ZnC6H2O4N2·2H2O (P-1); r²SCAN+rVV10; energy above the ground-state hull 150 meV/atom; cohesive energy of the solid 4.95 eV atom⁻¹; volumetric mass density 2.32 g cm⁻³
Na4Cu2S3 (I41/a); r2SCAN; energy above the ground-state hull 2 meV/atom; cohesive energy of the solid 3.29 eV atom⁻¹; volumetric mass density 2.58 g cm⁻³
C2H14F4O5SZr (P-1); r²SCAN+rVV10; energy above the ground-state hull 53 meV/atom; cohesive energy of the solid 4.13 eV atom⁻¹; volumetric mass density 2.14 g cm⁻³
CsLiHfSe3 (P21/m); r²SCAN+rVV10; energy above the ground-state hull 1 meV/atom; cohesive energy of the solid 4.44 eV atom⁻¹; volumetric mass density 5.48 g cm⁻³; spin-orbit-corrected formation energy per atom -1.572 eV atom⁻¹
MgCr5S8 (I-4m2); r2SCAN; energy above the ground-state hull 19 meV/atom; cohesive energy of the solid 4.17 eV atom⁻¹; volumetric mass density 3.48 g cm⁻³
Tl4HgF4 (I4/m); r²SCAN+rVV10; energy above the ground-state hull 51 meV/atom; cohesive energy of the solid 3.15 eV atom⁻¹; volumetric mass density 9.17 g cm⁻³; spin-orbit-corrected formation energy per atom -1.544 eV atom⁻¹
Rb2MgPu2S6 (C2/m); r²SCAN+rVV10; energy above the ground-state hull 43 meV/atom; cohesive energy of the solid 4.38 eV atom⁻¹; volumetric mass density 4.67 g cm⁻³; spin-orbit-corrected formation energy per atom -1.729 eV atom⁻¹
C14H11Br2N3O2 (P-1); r²SCAN+rVV10; energy above the ground-state hull 404 meV/atom; cohesive energy of the solid 4.91 eV atom⁻¹; volumetric mass density 1.87 g cm⁻³